Compound, Symmetry, System, Functional, Remark, Result, expt.
brown phase BaNd2CuO5, -, -, r2SCAN, -, C11 218 GPa; C12 102 GPa; C13 75.5 GPa; C33 269 GPa; C44 53.6 GPa; C66 80.4 GPa, -
RhPd7, #225, "neutral Pd vacancy (next to 12 Pd), cell size N_atoms = 32", HSE03, -, density of states within about 0.4 eV of the Fermi energy 1.262 states/eV per atom, -
Ba2GeN2, #64, -, r2SCAN, -, rms displacement of Ba along the a axis at 298 K 0.114 Å; √⟨u_b²⟩ of Ba at 298 K 0.104 Å; r.m.s. amplitude of thermal vibration of Ba along the c-axis at T = 298 K 0.109 Å; rms displacement of Ge along the a axis at 298 K 0.119 Å; √⟨u_b²⟩ of Ge at 298 K 0.096 Å; r.m.s. amplitude of thermal vibration of Ge along the c-axis at T = 298 K 0.104 Å, -
perovskite NaCoF3, -, "(100) slab, 8.4 Å thick", HSEsol, not the ground state, surface electron affinity χ 2.43 eV, -
AgPtF6, #2, -, r2SCAN, -, net magnetization 0.12 μB/atom, -
AsSeBr, #160, lattice parameters set to SbSeBr values, rev-vdW-DF2, -, average nearest-neighbour interatomic distance 2.767 Å; ⟨d⟩ from the As site to its 6 NNs 2.802 Å, -
BaSc2Se4, #62, -, r2SCAN+rVV10, -, mean net atomic charge of Ba from Bader analysis 1.43 e; mean net atomic charge of Sc from Bader analysis 1.82 e; mean net atomic charge of Se from Bader analysis -1.27 e, -
Hf0.375Zr0.625O2, Pbca, random alloy, HSE06, -, computed bandgap 5.52 eV, -
CaAuGa3, I4mm, -, PET-OMat-S (machine-learned potential), -, V/N 20.6 A^3/atom, -
C30H24CoN8O10, P-1, -, r2SCAN+rVV10, -, shortest C–C bond length 1.36 Å; distance between the nearest cobalt and oxygen atoms 1.90 Å, -
Sc2MgHf, #166, -, r2SCAN, -, E_form 0.03 eV atom⁻¹, -
Pu3Cl3F5, #189, -, r2SCAN+U, -, net magnetization 1.45 μB/atom, -
Sr5Ga6O14, #14, -, r2SCAN+SOC, -, hole-band spin splitting 0.00 meV; spin-splitting parameter α of the valence band 0.00 eV Å; spin-splitting energy ΔE (CB) 0.00 meV; conduction-band spin-splitting coefficient α 0.00 eV Å, -
LaMo2F11, #72, -, r2SCAN+U, -, E_form -3.21 eV atom⁻¹, -
Al3O4F, Cc, -, r2SCAN, -, rms displacement of Al along the a axis at 298 K 0.059 Å; √⟨u_b²⟩ of Al at 298 K 0.055 Å; r.m.s. amplitude of thermal vibration of Al along the c-axis at T = 298 K 0.057 Å; rms displacement of O along the a axis at 298 K 0.064 Å; √⟨u_b²⟩ of O at 298 K 0.059 Å; r.m.s. amplitude of thermal vibration of O along the c-axis at T = 298 K 0.059 Å, -
BaSrCa2Ge2, #31, lattice parameters set to BaSrCa2Sn2 values, HSE06, -, lowest zone-center optical phonon frequency (negative if imaginary) 46.04 1/cm, -
Fr4SrCdTe4, I222, (010) surface, r2SCAN+rVV10, -, E_surf 0.18 J/m^2, -
IrCo2Al3, #65, -, WC, -, density of states within about 0.2 eV of the Fermi energy 0.432 states/eV per atom, -
defect chalcopyrite HgGa2S4, I-4, on the r2SCAN structure, HSE06, -, computed direct gap Eg^dir 2.66 eV, smallest direct gap 2.84 eV
MgMnS2, R3m, -, HSE06, -, clamped-ion dielectric permittivity ε(∞) 4.30; index of refraction 2.07; linear birefringence 0.025; sub-gap reflectivity R 0.122; αel 11.1 Å³ per formula unit, -
BaMgSi, Pnma, -, PBEsol, without LO-TO splitting, top zone-centre optical mode 260 1/cm, -
LaY7O12, #15, -, r2SCAN, -, "slope of ω(P) for the highest-energy phonon 5.5 cm-1/GPa; mode Grüneisen parameter γ of the highest optical phonon 1.35; lowest mode Grüneisen parameter γi, excluding modes below 50 cm-1 -2.4; B0 146 GPa", -
Ge/Si on Si0.5Ge0.5(110), -, -, HSE06+SOC, -, electron barrier from Ge into Si -0.392 eV; hole barrier from Ge into Si 0.819 eV; computed band gap of Ge 0.548 eV; computed band gap of Si 0.975 eV, "the interface of Si with Ge: conduction band offset 0.05 eV (in size, (001) face, Ge deposited by CVD on (001) Si, probably not pseudomorphic, reverse-bias capacitance), valence band offset 0.21 eV (in size, capacitance-voltage)"
InGa2Al3As6, #156, -, GAM, doubtful: it includes the strain energy of another functional's geometry, E_form 0.01 eV atom⁻¹, -